Calculated properties

| Formula | Space group | Functional | Result |
|---|---|---|---|
| C16H14N6O | P-1, No. 2 | r²SCAN+rVV10 | H–O nearest-neighbor distance 0.99 Å; C–H nearest-neighbor distance 1.08 Å; C–N nearest-neighbor distance 1.33 Å; C–O nearest-neighbor distance 1.34 Å; shortest N–N bond length 1.35 Å; shortest C–C bond length 1.37 Å |
| Ba4TeS3 | Cmmm, No. 65 | r²SCAN+rVV10 | Ba–S nearest-neighbor distance 3.18 Å; Ba–Te nearest-neighbor distance 3.37 Å |
| Hf2Pd2Cu2InGa | P-4m2, No. 115 | DFT (r2SCAN) | Hf–Cu nearest-neighbor distance 2.71 Å; Hf–Pd nearest-neighbor distance 2.71 Å; Pd–Ga nearest-neighbor distance 2.71 Å; Cu–In nearest-neighbor distance 2.81 Å |
| C4H14Br2N2NiO6 | P21/c, No. 14 | r²SCAN+U+rVV10 | H–O nearest-neighbor distance 0.97 Å; N–H nearest-neighbor distance 1.03 Å; H–C nearest-neighbor distance 1.09 Å; C–O nearest-neighbor distance 1.25 Å; Ni–O nearest-neighbor distance 2.05 Å; H–Br nearest-neighbor distance 2.33 Å |